C5FeO5 [C2/c, no. 15] | SevenNet-0+D3(BJ) (machine-learned potential) | cell volume 649.3 Å³ | number of atoms in the cell 44 | volume per atom 14.76 Å³
As3Sn4 [R-3m, no. 166] | r2SCAN+rVV10 | cell volume (hexagonal axes, 21 atoms) 523.5 Å³